Simulation summary

Sr2ZnAsP (space group Cmc2_1)
functional: r²SCAN+rVV10
ΔHf: -1.1 eV atom⁻¹